DFT results

trigonal NbVCO in P3m1 by PET-MAD-S 1.6 (machine-learned potential) => volume of the conventional unit cell (4 atoms) 40.33 Å³
trigonal GaBP2 in P3m1 by HSE => volume of the conventional unit cell (8 atoms) 125.8 Å³
IrAl5 in P4/mmm by r²SCAN => volume of the conventional unit cell 91.81 Å³, number of formula units Z 1
orthorhombic Au4Li in Immm by SevenNet-l3i5 (machine-learned potential) => volume of the conventional unit cell (Z = 2) 172.2 Å³, volume per atom 17.22 Å³